Computed values

crystal	space group	method	result
Fe2Al	I4/mmm	r2SCAN meta-GGA	EFG tensor eigenvalue V_zz for Fe 0.54 ×10²¹ V/m²; Fe quadrupolar asymmetry parameter η_Q 0.00; EFG tensor eigenvalue V_zz for Al -1.14 ×10²¹ V/m²; Al quadrupolar asymmetry parameter η_Q 0.00; Al quadrupolar coupling magnitude 4.04 MHz; highest ν_NQR(Al) 1.21 MHz
orthorhombic LaGe₂ (lanthanum digermanide)	#65	r2SCAN meta-GGA	EFG tensor eigenvalue V_zz for La -5.83 ×10²¹ V/m²; La quadrupolar asymmetry parameter η_Q 0.91; La quadrupolar coupling magnitude 29.0 MHz; highest ν_NQR(La) 5.67 MHz; EFG tensor eigenvalue V_zz for Ge -9.41 ×10²¹ V/m²; Ge quadrupolar asymmetry parameter η_Q 0.89
Ba8NiAgAu2	P2/m	r2SCAN meta-GGA	EFG tensor eigenvalue V_zz for Ni -0.76 ×10²¹ V/m²; Ni quadrupolar asymmetry parameter η_Q 0.07; Ni quadrupolar coupling magnitude 2.99 MHz; highest ν_NQR(Ni) 1.50 MHz; EFG tensor eigenvalue V_zz for Ag 2.22 ×10²¹ V/m²; Ag quadrupolar asymmetry parameter η_Q 0.27
Ag2MgGaF7	Imma	r2SCAN meta-GGA	EFG tensor eigenvalue V_zz for Mg -0.99 ×10²¹ V/m²; Mg quadrupolar asymmetry parameter η_Q 0.15; Mg quadrupolar coupling magnitude 4.75 MHz; highest ν_NQR(Mg) 1.42 MHz; EFG tensor eigenvalue V_zz for Ga 1.61 ×10²¹ V/m²; Ga quadrupolar asymmetry parameter η_Q 0.40
C10H14MnO12	C2/c	r2SCAN+U+rVV10	EFG tensor eigenvalue V_zz for Mn -1.66 ×10²¹ V/m²; Mn quadrupolar asymmetry parameter η_Q 0.12; Mn quadrupolar coupling magnitude 13.2 MHz; highest ν_NQR(Mn) 3.96 MHz
Y3NiN	Cmcm	r2SCAN meta-GGA	EFG tensor eigenvalue V_zz for Ni -2.23 ×10²¹ V/m²; Ni quadrupolar asymmetry parameter η_Q 0.61; Ni quadrupolar coupling magnitude 8.75 MHz; highest ν_NQR(Ni) 4.64 MHz; EFG tensor eigenvalue V_zz for N -0.58 ×10²¹ V/m²; N quadrupolar asymmetry parameter η_Q 0.36
hexagonal ScHfAu₂Ga₂	#187	r2SCAN meta-GGA	EFG tensor eigenvalue V_zz for Sc -2.54 ×10²¹ V/m²; Sc quadrupolar asymmetry parameter η_Q 0.00; Sc quadrupolar coupling magnitude 13.5 MHz; highest ν_NQR(Sc) 2.89 MHz; EFG tensor eigenvalue V_zz for Hf -7.53 ×10²¹ V/m²; Hf quadrupolar asymmetry parameter η_Q 0.00
rhombohedral YZnAsS	#166	r2SCAN meta-GGA	EFG tensor eigenvalue V_zz for As -5.02 ×10²¹ V/m²; As quadrupolar asymmetry parameter η_Q 0.00; As quadrupolar coupling magnitude 37.8 MHz; highest ν_NQR(As) 18.9 MHz; EFG tensor eigenvalue V_zz for S -0.127 ×10²¹ V/m²; S quadrupolar asymmetry parameter η_Q 0.00
cubic BaPtIn	#198	r2SCAN meta-GGA	EFG tensor eigenvalue V_zz for Ba 1.99 ×10²¹ V/m²; Ba quadrupolar asymmetry parameter η_Q 0.00; Ba quadrupolar coupling magnitude 11.3 MHz; highest ν_NQR(Ba) 5.67 MHz; EFG tensor eigenvalue V_zz for In 20.8 ×10²¹ V/m²; In quadrupolar asymmetry parameter η_Q 0.00
tetragonal LaRh₂B₂N	#139	r2SCAN meta-GGA	EFG tensor eigenvalue V_zz for La -8.07 ×10²¹ V/m²; La quadrupolar asymmetry parameter η_Q 0.00; La quadrupolar coupling magnitude 40.2 MHz; highest ν_NQR(La) 8.62 MHz; EFG tensor eigenvalue V_zz for Rh 19.2 ×10²¹ V/m²; Rh quadrupolar asymmetry parameter η_Q 0.00
hexagonal Y₃PtIn₃Ge₂	#189	r2SCAN meta-GGA	EFG tensor eigenvalue V_zz for Y 0.95 ×10²¹ V/m²; Y quadrupolar asymmetry parameter η_Q 0.42; EFG tensor eigenvalue V_zz for In -11.0 ×10²¹ V/m²; In quadrupolar asymmetry parameter η_Q 0.12; In quadrupolar coupling magnitude 206 MHz; highest ν_NQR(In) 34.3 MHz
triclinic Li₃Cu₂HP₄O₁₄	#2	r2SCAN+U	EFG tensor eigenvalue V_zz for Cu -16.0 ×10²¹ V/m²; Cu quadrupolar asymmetry parameter η_Q 0.40; Cu quadrupolar coupling magnitude 85.1 MHz; highest ν_NQR(Cu) 43.7 MHz; EFG tensor eigenvalue V_zz for H 0.58 ×10²¹ V/m²; H quadrupolar asymmetry parameter η_Q 0.77
monoclinic MgTi₂Se₄	#12	r2SCAN meta-GGA	EFG tensor eigenvalue V_zz for Mg -0.60 ×10²¹ V/m²; Mg quadrupolar asymmetry parameter η_Q 0.27; Mg quadrupolar coupling magnitude 2.91 MHz; highest ν_NQR(Mg) 0.861 MHz; EFG tensor eigenvalue V_zz for Ti -2.89 ×10²¹ V/m²; Ti quadrupolar asymmetry parameter η_Q 0.05
orthorhombic Eu₂ThH₈	#71	r2SCAN meta-GGA	EFG tensor eigenvalue V_zz for Eu 4.48 ×10²¹ V/m²; Eu quadrupolar asymmetry parameter η_Q 0.19; Eu quadrupolar coupling magnitude 97.7 MHz; highest ν_NQR(Eu) 29.1 MHz; EFG tensor eigenvalue V_zz for Th -6.90 ×10²¹ V/m²; Th quadrupolar asymmetry parameter η_Q 0.27
tetragonal Ba₄Zr₃TiO₁₂	#123	r2SCAN meta-GGA	EFG tensor eigenvalue V_zz for Ti -7.98 ×10²¹ V/m²; Ti quadrupolar asymmetry parameter η_Q 0.00; Ti quadrupolar coupling magnitude 47.7 MHz; highest ν_NQR(Ti) 10.2 MHz
tetragonal YIrAl₅	#123	r2SCAN meta-GGA	EFG tensor eigenvalue V_zz for Y -0.60 ×10²¹ V/m²; Y quadrupolar asymmetry parameter η_Q 0.00
MoCr2Ga	Ama2	r2SCAN meta-GGA	EFG tensor eigenvalue V_zz for Mo 9.78 ×10²¹ V/m²; Mo quadrupolar asymmetry parameter η_Q 0.39; Mo quadrupolar coupling magnitude 5.20 MHz; highest ν_NQR(Mo) 1.52 MHz; EFG tensor eigenvalue V_zz for Ga 2.06 ×10²¹ V/m²; Ga quadrupolar asymmetry parameter η_Q 0.09
cubic Ag₃Bi₄O₁₂	#204	r2SCAN meta-GGA	EFG tensor eigenvalue V_zz for O -13.8 ×10²¹ V/m²; O quadrupolar asymmetry parameter η_Q 0.03; O quadrupolar coupling magnitude 8.55 MHz; highest ν_NQR(O) 2.56 MHz
trigonal KAgCrBr₆	#149	r2SCAN+U+rVV10	EFG tensor eigenvalue V_zz for K -0.72 ×10²¹ V/m²; K quadrupolar asymmetry parameter η_Q 0.00; K quadrupolar coupling magnitude 1.05 MHz; highest ν_NQR(K) 0.523 MHz; EFG tensor eigenvalue V_zz for Ag 0.00 ×10²¹ V/m²; EFG tensor eigenvalue V_zz for Cr 0.02 ×10²¹ V/m²
Bi₁₂CoO₂₀ sillenite	-	r2SCAN+U	EFG tensor eigenvalue V_zz for Bi -62.5 ×10²¹ V/m²; Bi quadrupolar asymmetry parameter η_Q 0.19; Bi quadrupolar coupling magnitude 638 MHz; highest ν_NQR(Bi) 106 MHz; EFG tensor eigenvalue V_zz for Co 0.00 ×10²¹ V/m²
monoclinic BaPuCl₅	#15	r2SCAN+U	EFG tensor eigenvalue V_zz for Ba -4.91 ×10²¹ V/m²; Ba quadrupolar asymmetry parameter η_Q 0.46; Ba quadrupolar coupling magnitude 28.0 MHz; highest ν_NQR(Ba) 14.5 MHz
orthorhombic YAg₄Ga₂	#65	r2SCAN meta-GGA	EFG tensor eigenvalue V_zz for Y 3.86 ×10²¹ V/m²; Y quadrupolar asymmetry parameter η_Q 0.20; EFG tensor eigenvalue V_zz for Ga -1.35 ×10²¹ V/m²; Ga quadrupolar asymmetry parameter η_Q 0.99; Ga quadrupolar coupling magnitude 5.59 MHz; highest ν_NQR(Ga) 3.22 MHz
orthorhombic Sr₂YBiCu₂O₇	#46	r2SCAN+U	EFG tensor eigenvalue V_zz for Sr 4.00 ×10²¹ V/m²; Sr quadrupolar asymmetry parameter η_Q 0.21; Sr quadrupolar coupling magnitude 29.5 MHz; highest ν_NQR(Sr) 4.91 MHz; EFG tensor eigenvalue V_zz for Y -2.58 ×10²¹ V/m²; Y quadrupolar asymmetry parameter η_Q 0.13
monoclinic K₂Ag₂PbF₆	#12	r2SCAN meta-GGA	EFG tensor eigenvalue V_zz for Pb -11.2 ×10²¹ V/m²; Pb quadrupolar asymmetry parameter η_Q 0.36